DFT results

| Formula | Space group | Theory | Bulk modulus [GPa] |
|---|---|---|---|
| alpha-HIO3 | - | r2SCAN+rVV10 | 29 |
| SrMgPd6 | P4/mmm | DFT-PBEsol | 121 |
| Fe5GeB2 | I4/mcm | DFT-r2SCAN | 196 |
| FeCo5Ge3 | P63/mcm | DFT-r2SCAN | 189 |
| HgAs2 | P-3m1 | r2SCAN+rVV10 | 27 |
| Pd5Pt4Al4 | I4/m | DFT-r2SCAN | 193 |
| ordered TiSiSe0.5S0.5 | P4mm | DFT-r2SCAN | 108 |
| Al2MoO6 | P42/mnm | DFT-r2SCAN | 234 |
| ZrIn2Ga | I4/mmm | PET-OMat-S (machine-learned potential) | 85 |
| ordered W0.5Mo0.5IrCo2 | Amm2 | DFT-PBEsol | 317 |
| YRhP | I41md | PET-OMat-S (machine-learned potential) | 136 |
| MgW2Rh9 | P4/mmm | DFT-r2SCAN | 253 |
| SrRhIrAs2 | I-4m2 | DFT-r2SCAN | 94 |
| Ca2CrTaO6 | P21/m | r2SCAN+U | 181 |
| ordered PdIn0.5Ga2.5 | Immm | DFT-r2SCAN | 92 |
| Rh7Ni2 | P-31m | DFT-r2SCAN | 250 |
| HoRuB2 | Pnma | DFT-r2SCAN | 198 |
| ZnAlSbS | R3m | DFT-PBEsol | 57 |
| Ti5Rh3 | P4/mmm | DFT-r2SCAN | 178 |
| Ni6AuZnN2 | Fm-3m | DFT-r2SCAN | 223 |
| ordered Mg0.2Hg0.8Se0.2Te0.8 | R3m | PET-OMat-S+D3(BJ) (machine-learned potential) | 40 |
| Mg2RuAg | P4/mmm | PET-OMAD-S (machine-learned potential) | 101 |
| YPS | Pnma | DFT-r2SCAN | 85 |
| Zr4AuIn3 | P4/mmm | DFT-r2SCAN | 108 |